{"formula": "strontium lead iodide SrPbI₄", "sg": "Pmc2₁, no. 26", "xc": "r2SCAN+rVV10", "cell volume V [Å³]": 455.5, "number of atoms in the cell": 12, "volume per atom [Å³]": 37.96}
{"formula": "rubidium radium iridium oxide RbRa₂IrO₆", "sg": "P2₁/c, no. 14", "xc": "r2SCAN meta-GGA", "cell volume V (20 atoms) [Å³]": 355.0}
{"formula": "Rb2Ag(CN)2", "sg": "P-1", "xc": "r2SCAN meta-GGA", "cell volume V (14 atoms) [Å³]": 449.4}
{"formula": "wurtzite ZnSe", "xc": "DFT (PBE)", "cell volume V (4 atoms) [Å³]": 94.47}
{"formula": "beta-GeS2", "sg": "P21/c", "xc": "revPBE", "remark": "it relaxed far from the starting structure", "cell volume V (48 atoms) [Å³]": 1966}
{"formula": "Nd3Ir4Sn13", "sg": "Pm-3n", "xc": "r2SCAN meta-GGA", "cell volume V [Å³]": 930.4, "number of formula units Z": 2}
{"formula": "spinel Ti₂LiO₄", "xc": "AM05", "cell volume V [Å³]": 584.6, "number of formula units Z": 8, "volume per atom [Å³]": 10.44}
{"formula": "K3I3F10", "sg": "Cmmm", "xc": "DFT (PBE)", "cell volume V (Z = 2) [Å³]": 937.9, "volume per atom [Å³]": 29.31}
{"formula": "Zn4InPbSi2As8", "sg": "Amm2", "xc": "DFT (PBEsol)", "cell volume V [Å³]": 745.9, "number of formula units Z": 2}
{"formula": "Pt2NiAl", "sg": "I4/mmm", "xc": "r2SCAN+rVV10", "cell volume V [Å³]": 108.0, "number of atoms in the cell": 8}
{"formula": "KSbO₂S", "sg": "P4mm, no. 99", "xc": "DFT (PBEsol)", "cell volume V [Å³]": 98.49, "number of formula units Z": 1}
{"formula": "francium bromide FrBr₂", "sg": "C2/m, no. 12", "xc": "r2SCAN meta-GGA", "cell volume V (12 atoms) [Å³]": 567.7, "volume per atom [Å³]": 47.31}
{"formula": "B32 InLi", "xc": "r2SCAN+rVV10", "cell volume V (16 atoms) [Å³]": 313.6}
{"formula": "SrPbSbBr", "sg": "R3m, no. 160", "xc": "r2SCAN+rVV10", "cell volume V (hexagonal axes, Z = 3) [Å³]": 426.7, "volume per atom [Å³]": 35.56}
{"formula": "Cu5Zn6", "sg": "Immm", "xc": "r2SCAN meta-GGA", "cell volume V (Z = 2) [Å³]": 286.6}
{"formula": "gallium aluminum phosphide GaAlP₂", "sg": "P4̄m2, no. 115", "xc": "HSE06 hybrid DFT", "cell volume V (4 atoms) [Å³]": 81.80, "volume per atom [Å³]": 20.45}
{"formula": "scandium oxide Sc₂O₃", "sg": "R3̄c, no. 167", "xc": "rev-vdW-DF2", "cell volume V (hexagonal axes) [Å³]": 351.9, "number of formula units Z": 6}
{"formula": "titanium oxide TiO₂", "sg": "Fd3̄m, no. 227", "xc": "DFT (PBEsol)", "cell volume V [Å³]": 580.9, "number of formula units Z": 8}
{"formula": "GaSbO₄", "sg": "I4₁md, no. 109", "xc": "r2SCAN meta-GGA", "cell volume V [Å³]": 258.0, "number of atoms in the cell": 24, "volume per atom [Å³]": 10.75}
{"formula": "TaO₂I", "sg": "Cmcm, no. 63", "xc": "rev-vdW-DF2", "cell volume V [Å³]": 307.8, "number of atoms in the cell": 16}
{"formula": "rhodium palladium arsenide RhPdAs", "sg": "F4̄3m, no. 216", "xc": "vdW-DF3-opt1", "cell volume V (12 atoms) [Å³]": 193.0, "volume per atom [Å³]": 16.08}
{"formula": "Al₃PAs₂", "sg": "Imm2, no. 44", "xc": "DFT (PBEsol)", "cell volume V (Z = 2) [Å³]": 264.1}
{"formula": "rhombohedral graphite (C)", "sg": "R3̄m, no. 166", "xc": "r2SCAN+rVV10", "cell volume V (hexagonal axes) [Å³]": 52.44, "number of atoms in the cell": 6}
{"formula": "ArCr₂CBr₂", "sg": "P3̄m1, no. 164", "xc": "r2SCAN+rVV10", "cell volume V (Z = 1) [Å³]": 112.0}